Formula; Space group; Case; Theory; Remark; Result
cubic Ir3Ge; Pm-3m, cubic; at the lattice parameters of Ni3Ge; HISS; -; "near-Fermi-level density of states (DOS, window half-width ≈ 0.2 eV) 0.632 states/eV per atom; average Fermi velocity 3.456 10⁵ m/s; shear modulus (VRH average) 298.0 GPa; Young's modulus (Voigt–Reuss–Hill average) 813.0 GPa; elastic stiffness coefficient c11 1190 GPa; elastic stiffness coefficient c12 901.6 GPa"
tetragonal Ga4Au4Sr; P4_2/nmc, tetragonal; -; r2SCAN; -; "interband contribution to ε2 at 3 eV 10; interband contribution to ε2 at 5 eV 4.3"
triclinic Ho2CuS2O14Te2; P-1, triclinic; -; r2SCAN; -; conduction-band effective mass 15° off the bc-plane normal 40 m₀
A15 Mo3Si; -; (211) surface, outermost layer Mo, subsurface MoSi; r2SCAN; -; mean of the two principal surface stresses (tension positive) 3.4 N/m
tetragonal Zn5CuRh4; P4/mmm, tetragonal; -; r2SCAN; -; E_f -0.39 eV/atom
monoclinic W4Zn3CuO16; P2, monoclinic; -; r2SCAN; -; "hull distance 7 meV atom⁻¹; E_coh per atom 5.62 eV/atom; density 7.91 g/cm^3; E_form (SOC) -2.039 eV/atom; atomization energy per atom with SOC 5.55 eV/atom"
orthorhombic NiCa2Si3; Fmmm, orthorhombic; -; r2SCAN; -; worst-axis resistivity scaling figure of merit ρ0 × λ 44.4 ×10⁻¹⁶ Ω m²
monoclinic Rb4GeP4S12; C2/c, monoclinic; -; r2SCAN; -; E_f -0.81 eV/atom
tetragonal Fe2Pt5Pd; I4/mmm, tetragonal; -; WC; not the ground state; net magnetization 1.07 μB per atom
Cu4SnSiS6; Cm; -3.6% biaxial strain in the (001) plane, other dimensions held; LDA; -; "elastic strain energy 32.20 meV atom⁻¹; average in-plane stress (tensile positive) -8.701 GPa"
orthorhombic Ag2CuAu9; Cmmm, orthorhombic; under an applied pressure of 8 GPa; HISS; -; near-Fermi-level density of states (DOS, window half-width ≈ 0.4 eV) 0.207 states/eV per atom
Sr2Au4ZnAl3; P-4m2; -; r2SCAN; -; "volume-normalized absorption cross section of a small nanosphere in water (400–700 nm) 23 μm²/μm³; volume-normalized absorption cross section of a small nanosphere in water (700–1350 nm) 4.1 μm²/μm³"
CsNaZrS3; Cmcm; -; r2SCAN+rVV10; -; mean atomic volume 28.4 Å³/atom
MnPd3Au2; Cmmm; -; r2SCAN; -; compression modulus 158 GPa
CsFe3(SeO3)2F6; P-3m1; (0001) surface, ending in half a plane of Cs over 3 O; r2SCAN+U; -; perpendicular relaxation of the outermost cesium atoms away from the slab's central plane -0.43 angstrom
orthorhombic RhHgLi2F8; Cmmm, orthorhombic; -; r2SCAN; -; "hole effective mass along b 3.8 m₀; hole effective mass along the c axis 6.2 m₀; m*h,a 28 m₀"
triclinic Hf3NiCa4O12; P-1, triclinic; -; r2SCAN+U; -; compression modulus 172 GPa
monoclinic Nb6Ta2Zr; C2/m, monoclinic; -; r2SCAN; metallic, and in good metals electrons carry most of the heat; "B/G ratio 4.63; longitudinal speed of sound 4.61 km/s; vt 1.89 km/s; vm 2.14 km/s; θD 240 K; amorphous limit of the lattice thermal conductivity 0.67 W/mK"
tetragonal AlMn3K2Ge4; P4/nmm, tetragonal; -; r2SCAN; -; "maximum on-site magnetic moment 3.94 μ_B; magnetization 0.00 T; magnitude of the spin polarization at the Fermi level 0.00 %; energy of the lowest non-ferromagnetic order relative to the ferromagnetic state -67 meV per magnetic atom"
cubic ThAs; Pm-3m, cubic; -; r2SCAN; -; first-neighbor distance r(Th–As) 3.17 angstrom
orthorhombic ZrBa2H8; Pnma, orthorhombic; -; r2SCAN; -; "hull distance 0.0 meV atom⁻¹; E_coh per atom 3.18 eV/atom; density 4.13 g/cm^3"
orthorhombic ordered WGe0.75Si1.25; Amm2, orthorhombic; -; HSE06; -; near-Fermi-level density of states (DOS, window half-width ≈ 0.4 eV) 0.083 states/eV per atom
tetragonal Pd5YS; P4/mmm, tetragonal; -; PBEsol; -; calculated band gap 0.00 eV
trigonal Be2PuNaH8; P-3, trigonal; -; r2SCAN; -; "interband contribution to ε2 at 3 eV 0.37; interband contribution to ε2 at 5 eV 3.2"